Na<sub>3</sub>Y(CO<sub>3</sub>)<sub>3</sub> (Ama2) / r2SCAN / high-frequency dielectric constant ε<sub>∞</sub> 2.50 / ionic permittivity 4.52 / index of refraction 1.58 / birefringence Δn 0.048 / sub-gap reflectivity R 0.051 / electronic polarisability 15.0 Å³ per formula unit
SbP<sub>3</sub>O<sub>9</sub> (C222<sub>1</sub>) / r2SCAN / high-frequency dielectric constant ε<sub>∞</sub> 3.00 / index of refraction 1.73 / birefringence Δn 0.025 / sub-gap reflectivity R 0.072 / electronic polarisability 16.5 Å³ per formula unit / wavenumber of the highest-lying longitudinal polar phonon 1362 cm^-1